Calculated properties

compound  symmetry  case  functional  remark  result
amorphous Zr55Co45  -  -  r²SCAN  a learned potential made the glass  vibrational entropy at 300 K 4.37 k_B per atom; zero-point energy per atom 27.6 meV/atom
Y$_{4}$CoInGe$_{4}$  C2/m  -  r²SCAN  -  formation energy relative to the convex hull 0.0 meV/atom; cohesive energy per atom 4.74 eV atom⁻¹; total DOS at the Fermi energy 0.29 per eV per atom; unrenormalised electronic heat capacity coefficient 6.9 mJ/(mol K²); crystal density 6.46 g/cc
TiNiSi-type LaPtSn  -  -  r²SCAN  -  formation energy relative to the convex hull 14 meV/atom; cohesive energy per atom 5.44 eV atom⁻¹; total DOS at the Fermi energy 0.67 per eV per atom; unrenormalised electronic heat capacity coefficient 4.74 mJ/(mol K²); crystal density 10.37 g/cc; formation energy E$_{f}$ calculated with spin–orbit coupling (SOC) -1.132 eV atom⁻¹
Zr2TiZnN  P4/mmm  -  r²SCAN  -  formation energy relative to the convex hull 59 meV/atom; cohesive energy per atom 5.42 eV atom⁻¹; total DOS at the Fermi energy 0.41 per eV per atom; unrenormalised electronic heat capacity coefficient 4.80 mJ/(mol K²); crystal density 6.34 g/cc
BaSr$_{2}$LaPd  P4/mmm  -  r²SCAN  -  formation energy relative to the convex hull 94 meV/atom; cohesive energy per atom 2.98 eV atom⁻¹; total DOS at the Fermi energy 0.81 per eV per atom; unrenormalised electronic heat capacity coefficient 9.55 mJ/(mol K²); crystal density 4.15 g/cc
Ca$_{2}$MgPt$_{3}$Zn$_{4}$  P$\bar{4}$m2  -  r²SCAN  -  formation energy relative to the convex hull 60 meV/atom; cohesive energy per atom 3.56 eV atom⁻¹; total DOS at the Fermi energy 0.35 per eV per atom; unrenormalised electronic heat capacity coefficient 8.1 mJ/(mol K²); crystal density 8.41 g/cc; formation energy E$_{f}$ calculated with spin–orbit coupling (SOC) -0.656 eV atom⁻¹
a-Fe$_{38}$Co$_{27}$B$_{24}$Sc$_{11}$  -  -  r²SCAN  a learned potential made the glass  vibrational entropy at 300 K 2.95 k_B per atom; zero-point energy per atom 50.6 meV/atom
NbGeAs(1 0 0) surface  P4/nmm  7.1 Å thick  PBEsol+DMFT  -  Sommerfeld constant 4.371 mJ/(mol K²)
Co$_{2}$AgCu  Cm  -  PBEsol+DMFT  -  Sommerfeld constant 86.12 mJ/(mol K²)
Ti$_{2}$V$_{2}$C$_{3}$(0 0 1) surface  C2/m  4.9 Å thick  PBEsol+DMFT  -  Sommerfeld constant 19.215 mJ/(mol K²)
ScRh2Si2  Fmmm  -  PBEsol+DMFT  -  Sommerfeld constant 5.335 mJ/(mol K²)
Y$_{2}$NiFeO$_{6}$  P2$_{1}$/c  -  r²SCAN+U  -  formation energy relative to the convex hull 12 meV/atom; total DOS at the Fermi energy 0.12 per eV per atom; unrenormalised electronic heat capacity coefficient 2.9 mJ/(mol K²); crystal density 5.87 g/cc